DFT results

## BaAu2F8 (space group I-4), holes
r2SCAN+SOC results
remark: The holes are so heavy that they may hop rather than move in bands, which the calculation assumes
Seebeck coefficient at 900 K (doping 1e+18 per cm³): 857 μV/K
Seebeck coefficient at 900 K (doping 1e+19 per cm³): 658 μV/K
Seebeck coefficient at 900 K (doping 1e+20 per cm³): 460 μV/K
Seebeck coefficient at 900 K (doping 1e+21 per cm³): 260 μV/K

## AgIn5S8 (space group F-43m), holes
HSE06+SOC results
Seebeck coefficient at 900 K (doping 1e+18 per cm³): 66 μV/K
Seebeck coefficient at 900 K (doping 1e+19 per cm³): 598 μV/K
Seebeck coefficient at 900 K (doping 1e+20 per cm³): 417 μV/K
Seebeck coefficient at 900 K (doping 1e+21 per cm³): 216 μV/K

## cubic antiperovskite Ca3GeO (space group Pm-3m), holes
HSE06+SOC results
Seebeck coefficient at 900 K (doping 1e+18 per cm³): 136 μV/K
Seebeck coefficient at 900 K (doping 1e+19 per cm³): 299 μV/K
Seebeck coefficient at 900 K (doping 1e+20 per cm³): 162 μV/K

## Tl₆TeO₁₂ (space group R3̄, No. 148), negative charge carriers (e⁻)
HSE06+SOC results
Seebeck coefficient at 900 K (doping 1e+18 per cm³): -353 μV/K
Seebeck coefficient at 900 K (doping 1e+19 per cm³): -203 μV/K
Seebeck coefficient at 900 K (doping 1e+20 per cm³): -68 μV/K

## AgAlTeS (space group Cc, No. 9), negative charge carriers (e⁻)
HSE06+SOC results
Seebeck coefficient at 900 K (doping 1e+18 per cm³): -427 μV/K
Seebeck coefficient at 900 K (doping 1e+19 per cm³): -236 μV/K
Seebeck coefficient at 900 K (doping 1e+20 per cm³): -100 μV/K

## Zn2Ge3O8 (space group P4332), holes
r2SCAN+SOC results
Seebeck coefficient at 900 K (doping 1e+18 per cm³): 875 μV/K
Seebeck coefficient at 900 K (doping 1e+19 per cm³): 676 μV/K
Seebeck coefficient at 900 K (doping 1e+20 per cm³): 478 μV/K
Seebeck coefficient at 900 K (doping 1e+21 per cm³): 281 μV/K

## LaAuO₃ (space group Pbcm, No. 57), holes
HSE06+SOC results
Seebeck coefficient at 900 K (doping 1e+18 per cm³): 788 μV/K
Seebeck coefficient at 900 K (doping 1e+19 per cm³): 590 μV/K
Seebeck coefficient at 900 K (doping 1e+20 per cm³): 392 μV/K
Seebeck coefficient at 900 K (doping 1e+21 per cm³): 193 μV/K

## Be₂Ge₂AsP₃ (space group C2, No. 5), negative charge carriers (e⁻)
HSE06+SOC results
Seebeck coefficient at 900 K (doping 1e+18 per cm³): -621 μV/K
Seebeck coefficient at 900 K (doping 1e+19 per cm³): -424 μV/K
Seebeck coefficient at 900 K (doping 1e+20 per cm³): -240 μV/K
Seebeck coefficient at 900 K (doping 1e+21 per cm³): -110 μV/K

## ZrSn₂O₆ (space group P3̄1m, No. 162), holes
HSE06+SOC results
Seebeck coefficient at 900 K (doping 1e+18 per cm³): 865 μV/K
Seebeck coefficient at 900 K (doping 1e+19 per cm³): 666 μV/K
Seebeck coefficient at 900 K (doping 1e+20 per cm³): 468 μV/K
Seebeck coefficient at 900 K (doping 1e+21 per cm³): 272 μV/K

## Sr2GeO4 (space group Fddd), holes
HSE06+SOC results
Seebeck coefficient at 900 K (doping 1e+18 per cm³): 824 μV/K
Seebeck coefficient at 900 K (doping 1e+19 per cm³): 626 μV/K
Seebeck coefficient at 900 K (doping 1e+20 per cm³): 427 μV/K
Seebeck coefficient at 900 K (doping 1e+21 per cm³): 230 μV/K

## Hg₃CdS₄ (space group I4̄2m, No. 121), negative charge carriers (e⁻)
r2SCAN+SOC results
remark: The undoped crystal's own electrons and holes change the coefficient by 10 μV/K or more up to 10¹⁸ per cm³ at 600 K and up to 10¹⁹ at 900 K, and the second set's often at heavier doping and lower temperature too. Those values hang on the gap, and on giving electrons and holes the same relaxation time. r2SCAN usually makes a gap too narrow. HSE06 gives these bands a gap of 0.82 eV
Seebeck coefficient at 900 K (doping 1e+18 per cm³): -98 μV/K
Seebeck coefficient at 900 K (doping 1e+19 per cm³): -115 μV/K

## Sr3MgPtO6 (space group R-3c), holes
r2SCAN+SOC results
remark: The holes are so heavy that they may hop rather than move in bands, which the calculation assumes
Seebeck coefficient at 900 K (doping 1e+18 per cm³): 801 μV/K
Seebeck coefficient at 900 K (doping 1e+19 per cm³): 603 μV/K
Seebeck coefficient at 900 K (doping 1e+20 per cm³): 404 μV/K
Seebeck coefficient at 900 K (doping 1e+21 per cm³): 201 μV/K

## CaSb₂O₄ (space group C2/m, No. 12), negative charge carriers (e⁻)
r2SCAN+SOC results
Seebeck coefficient at 900 K (doping 1e+18 per cm³): -751 μV/K
Seebeck coefficient at 900 K (doping 1e+19 per cm³): -553 μV/K
Seebeck coefficient at 900 K (doping 1e+20 per cm³): -357 μV/K
Seebeck coefficient at 900 K (doping 1e+21 per cm³): -179 μV/K

## YbCdGe (space group P-62m), electrons
r2SCAN+SOC results
remark: The undoped crystal's own electrons and holes change the coefficient by 10 μV/K or more up to 10²⁰ per cm³ at 300 K, up to 10²¹ at 600 K and up to 10²¹ at 900 K, and the second set's often at heavier doping and lower temperature too. Those values hang on the overlap, and on giving electrons and holes the same relaxation time. r2SCAN can close a real gap
Seebeck coefficient at 900 K (doping 1e+18 per cm³): -101 μV/K
Seebeck coefficient at 900 K (doping 1e+19 per cm³): -101 μV/K
Seebeck coefficient at 900 K (doping 1e+20 per cm³): -100 μV/K
Seebeck coefficient at 900 K (doping 1e+21 per cm³): -90 μV/K

## Zn₂SiSe₄ (space group I4̄2m, No. 121), negative charge carriers (e⁻)
r2SCAN+SOC results
Seebeck coefficient at 900 K (doping 1e+18 per cm³): -468 μV/K
Seebeck coefficient at 900 K (doping 1e+19 per cm³): -276 μV/K
Seebeck coefficient at 900 K (doping 1e+20 per cm³): -135 μV/K

## Ag₃Rh(PO₄)₂ (space group C2/m, No. 12), negative charge carriers (e⁻)
r2SCAN+SOC results
Seebeck coefficient at 900 K (doping 1e+18 per cm³): -734 μV/K
Seebeck coefficient at 900 K (doping 1e+19 per cm³): -537 μV/K
Seebeck coefficient at 900 K (doping 1e+20 per cm³): -345 μV/K
Seebeck coefficient at 900 K (doping 1e+21 per cm³): -173 μV/K

## BaAsF (space group Cmcm, No. 63), holes
r2SCAN+SOC results
remark: The undoped crystal's own electrons and holes change the coefficient by 10 μV/K or more up to 10²⁰ per cm³ at 300 K, up to 10²¹ at 600 K and up to 10²¹ at 900 K, and the second set's often at heavier doping and lower temperature too. Those values, of which some even have their sign reversed, hang on the overlap, and on giving electrons and holes the same relaxation time. r2SCAN can close a real gap. HSE06 gives these bands no gap
Seebeck coefficient at 900 K (doping 1e+18 per cm³): 1 μV/K
Seebeck coefficient at 900 K (doping 1e+19 per cm³): 1 μV/K
Seebeck coefficient at 900 K (doping 1e+20 per cm³): 1 μV/K
Seebeck coefficient at 900 K (doping 1e+21 per cm³): 0 μV/K

## indium(I) sulfide (space group P31m, No. 157), holes
r2SCAN+SOC results
remark: The undoped crystal's own electrons and holes change the coefficient by 10 μV/K or more up to 10²⁰ per cm³ at 300 K, up to 10²⁰ at 600 K and up to 10²¹ at 900 K, and the second set's often at heavier doping and lower temperature too. Those values hang on the overlap, and on giving electrons and holes the same relaxation time. r2SCAN can close a real gap. HSE06 gives these bands no gap
Seebeck coefficient at 900 K (doping 1e+18 per cm³): 44 μV/K
Seebeck coefficient at 900 K (doping 1e+19 per cm³): 45 μV/K
Seebeck coefficient at 900 K (doping 1e+20 per cm³): 56 μV/K
Seebeck coefficient at 900 K (doping 1e+21 per cm³): 75 μV/K

## SrRh₂B₂ (space group Fddd, No. 70), negative charge carriers (e⁻)
r2SCAN+SOC results
remark: The undoped crystal's own electrons and holes change the coefficient by 10 μV/K or more up to 10²¹ per cm³ at 300 K, up to 10²¹ at 600 K and up to 10²¹ at 900 K, and the second set's often at heavier doping and lower temperature too. Those values, of which some even have their sign reversed, hang on the overlap, and on giving electrons and holes the same relaxation time. r2SCAN can close a real gap. HSE06 gives these bands no gap
Seebeck coefficient at 900 K (doping 1e+18 per cm³): 21 μV/K
Seebeck coefficient at 900 K (doping 1e+19 per cm³): 20 μV/K
Seebeck coefficient at 900 K (doping 1e+20 per cm³): 19 μV/K
Seebeck coefficient at 900 K (doping 1e+21 per cm³): -1 μV/K

## Sr₂InAlS₅ (space group Cmc2₁, No. 36), holes
HSE06+SOC results
Seebeck coefficient at 900 K (doping 1e+18 per cm³): 816 μV/K
Seebeck coefficient at 900 K (doping 1e+19 per cm³): 618 μV/K
Seebeck coefficient at 900 K (doping 1e+20 per cm³): 420 μV/K
Seebeck coefficient at 900 K (doping 1e+21 per cm³): 226 μV/K

## Ge₅Te₄Se (space group C2/m, No. 12), negative charge carriers (e⁻)
r2SCAN+SOC results
remark: The undoped crystal's own electrons and holes change the coefficient by 10 μV/K or more up to 10¹⁸ per cm³ at 300 K, up to 10¹⁹ at 600 K and up to 10²⁰ at 900 K, and the second set's often at heavier doping and lower temperature too. Those values, of which some even have their sign reversed, hang on the gap, and on giving electrons and holes the same relaxation time. r2SCAN usually makes a gap too narrow. HSE06 gives these bands a gap of 0.28 eV
Seebeck coefficient at 900 K (doping 1e+18 per cm³): 50 μV/K
Seebeck coefficient at 900 K (doping 1e+19 per cm³): 15 μV/K
Seebeck coefficient at 900 K (doping 1e+20 per cm³): -200 μV/K
Seebeck coefficient at 900 K (doping 1e+21 per cm³): -145 μV/K

## BaSr₂S₃ (space group P3̄m1, No. 164), holes
r2SCAN+SOC results
Seebeck coefficient at 900 K (doping 1e+18 per cm³): 749 μV/K
Seebeck coefficient at 900 K (doping 1e+19 per cm³): 551 μV/K
Seebeck coefficient at 900 K (doping 1e+20 per cm³): 356 μV/K
Seebeck coefficient at 900 K (doping 1e+21 per cm³): 180 μV/K

## SrAl₂Ge₂ (space group P3̄m1, No. 164), holes
HSE06+SOC results
Seebeck coefficient at 900 K (doping 1e+18 per cm³): -84 μV/K
Seebeck coefficient at 900 K (doping 1e+19 per cm³): -78 μV/K
Seebeck coefficient at 900 K (doping 1e+20 per cm³): -2 μV/K
Seebeck coefficient at 900 K (doping 1e+21 per cm³): 77 μV/K

## CaCuSF (space group P4/nmm, No. 129), negative charge carriers (e⁻)
HSE06+SOC results
Seebeck coefficient at 900 K (doping 1e+18 per cm³): -513 μV/K
Seebeck coefficient at 900 K (doping 1e+19 per cm³): -317 μV/K
Seebeck coefficient at 900 K (doping 1e+20 per cm³): -141 μV/K